DFT results

Calculations on rocksalt BrLi with DFT (LDA) yield an energy relative to the wurtzite structure of -30.72 meV/atom.